{"compound": "Ca3RuO6", "space_group": "R-3", "system": "at 600 K", "method": "r2SCAN", "remark": "metallic, and in good metals electrons carry most of the heat; the lattice part leaves out scattering by electrons, so may be too high", "κph ∥ a [W m⁻¹ K⁻¹]": 3.5, "κL along b [W m⁻¹ K⁻¹]": 3.5, "κ_lat (c axis) [W m⁻¹ K⁻¹]": 2.9}
{"compound": "BiIrTe", "space_group": "P213", "system": "temperature: 600 K", "method": "r2SCAN", "phonon thermal conductivity (κph) [W m⁻¹ K⁻¹]": 5.9, "monoisotopic lattice thermal conductivity [W m⁻¹ K⁻¹]": 5.9, "lattice thermal conductivity κL for 100 nm grains [W m⁻¹ K⁻¹]": 3.7, "lattice contribution to the thermal diffusivity [mm²/s]": 3.4, "ρc_v [MJ/(m³ K)]": 1.74, "heat-capacity-weighted anharmonic linewidth-to-frequency ratio in percent": 0.67}
{"compound": "Sr2B2O5", "space_group": "P21/c", "system": "temperature: 600 K", "method": "r2SCAN", "phonon thermal conductivity (κph) [W m⁻¹ K⁻¹]": 1.3, "monoisotopic lattice thermal conductivity [W m⁻¹ K⁻¹]": 1.4, "lattice thermal conductivity κL for 100 nm grains [W m⁻¹ K⁻¹]": 1.2, "lattice contribution to the thermal diffusivity [mm²/s]": 0.52, "ρc_v [MJ/(m³ K)]": 2.59, "heat-capacity-weighted anharmonic linewidth-to-frequency ratio in percent": 6.6}
{"compound": "La3YFe4O12", "space_group": "Pm", "system": "temperature: 600 K", "method": "r²SCAN+U", "phonon thermal conductivity (κph) [W m⁻¹ K⁻¹]": 2.5, "monoisotopic lattice thermal conductivity [W m⁻¹ K⁻¹]": 2.5, "lattice thermal conductivity κL for 100 nm grains [W m⁻¹ K⁻¹]": 2.1, "lattice contribution to the thermal diffusivity [mm²/s]": 0.77, "ρc_v [MJ/(m³ K)]": 3.26, "heat-capacity-weighted anharmonic linewidth-to-frequency ratio in percent": 6.6}
{"compound": "Ti3Ni4Sb4", "space_group": "I-42m", "system": "temperature: 600 K", "method": "r2SCAN", "κph ∥ a [W m⁻¹ K⁻¹]": 5.5, "κL along b [W m⁻¹ K⁻¹]": 5.5, "κ_lat (c axis) [W m⁻¹ K⁻¹]": 5.3}
{"compound": "Y(CN2)F", "space_group": "Cmcm", "system": "temperature: 600 K", "method": "r2SCAN", "phonon thermal conductivity (κph) [W m⁻¹ K⁻¹]": 3.5, "monoisotopic lattice thermal conductivity [W m⁻¹ K⁻¹]": 3.5, "lattice thermal conductivity κL for 100 nm grains [W m⁻¹ K⁻¹]": 3.0, "lattice contribution to the thermal diffusivity [mm²/s]": 1.2, "ρc_v [MJ/(m³ K)]": 3.01, "heat-capacity-weighted anharmonic linewidth-to-frequency ratio in percent": 4.7}
{"compound": "Gd5V2O12", "space_group": "C2", "system": "at 600 K", "method": "r²SCAN+U", "κph ∥ a [W m⁻¹ K⁻¹]": 3.5, "κL along b [W m⁻¹ K⁻¹]": 3.6, "κ_lat (c axis) [W m⁻¹ K⁻¹]": 3.1}
{"compound": "gamma-BaP2O6", "system": "temperature: 600 K", "method": "r2SCAN", "κph ∥ a [W m⁻¹ K⁻¹]": 0.67}
{"compound": "Sr2Pd3O8", "space_group": "C2/m", "system": "temperature: 600 K", "method": "r2SCAN", "κph ∥ a [W m⁻¹ K⁻¹]": 4.4, "κL along b [W m⁻¹ K⁻¹]": 6.5, "κ_lat (c axis) [W m⁻¹ K⁻¹]": 6.8}
{"compound": "CsCa(CO3)F", "space_group": "P-62m", "system": "at 300 K", "method": "r2SCAN", "κph ∥ a [W m⁻¹ K⁻¹]": 1.5, "κL along b [W m⁻¹ K⁻¹]": 1.5}
{"compound": "MoAl4", "space_group": "Cm", "system": "temperature: 300 K", "method": "r2SCAN", "remark": "metallic, and in good metals electrons carry most of the heat; the lattice part leaves out scattering by electrons, so may be too high", "phonon thermal conductivity (κph) [W m⁻¹ K⁻¹]": 4.3, "monoisotopic lattice thermal conductivity [W m⁻¹ K⁻¹]": 4.3, "lattice thermal conductivity κL for 100 nm grains [W m⁻¹ K⁻¹]": 3.2, "lattice contribution to the thermal diffusivity [mm²/s]": 1.9, "ρc_v [MJ/(m³ K)]": 2.30, "heat-capacity-weighted anharmonic linewidth-to-frequency ratio in percent": 1.5}
{"compound": "Dy3BeCrS7", "space_group": "P63", "system": "temperature: 300 K", "method": "r2SCAN", "κph ∥ a [W m⁻¹ K⁻¹]": 1.5, "κL along b [W m⁻¹ K⁻¹]": 1.5, "κ_lat (c axis) [W m⁻¹ K⁻¹]": 3.3}
{"compound": "YScO3", "space_group": "P63cm", "system": "temperature: 300 K", "method": "r2SCAN", "phonon thermal conductivity (κph) [W m⁻¹ K⁻¹]": 12, "monoisotopic lattice thermal conductivity [W m⁻¹ K⁻¹]": 12, "lattice thermal conductivity κL for 100 nm grains [W m⁻¹ K⁻¹]": 6.6, "lattice contribution to the thermal diffusivity [mm²/s]": 4.8, "ρc_v [MJ/(m³ K)]": 2.42, "heat-capacity-weighted anharmonic linewidth-to-frequency ratio in percent": 1.7, "lab value": "YScO3 (cubic sesquioxide, Ia-3): thermal conductivity = 4.1 W/(m K) (single crystal, undoped)"}
{"compound": "LaWN3", "space_group": "R3c", "system": "temperature: 600 K", "method": "r2SCAN", "phonon thermal conductivity (κph) [W m⁻¹ K⁻¹]": 4.0, "monoisotopic lattice thermal conductivity [W m⁻¹ K⁻¹]": 4.0, "lattice thermal conductivity κL for 100 nm grains [W m⁻¹ K⁻¹]": 3.5, "lattice contribution to the thermal diffusivity [mm²/s]": 1.4, "ρc_v [MJ/(m³ K)]": 2.94, "heat-capacity-weighted anharmonic linewidth-to-frequency ratio in percent": 4.1}
{"compound": "BeGaAlSe4", "space_group": "I-4", "system": "at 600 K", "method": "r2SCAN", "κph ∥ a [W m⁻¹ K⁻¹]": 6.0, "κL along b [W m⁻¹ K⁻¹]": 6.0, "κ_lat (c axis) [W m⁻¹ K⁻¹]": 6.3}
{"compound": "YHSe", "space_group": "P-6m2", "system": "temperature: 300 K", "method": "r2SCAN", "phonon thermal conductivity (κph) [W m⁻¹ K⁻¹]": 27, "monoisotopic lattice thermal conductivity [W m⁻¹ K⁻¹]": 33, "lattice thermal conductivity κL for 100 nm grains [W m⁻¹ K⁻¹]": 16, "lattice contribution to the thermal diffusivity [mm²/s]": 15, "ρc_v [MJ/(m³ K)]": 1.75, "heat-capacity-weighted anharmonic linewidth-to-frequency ratio in percent": 0.24}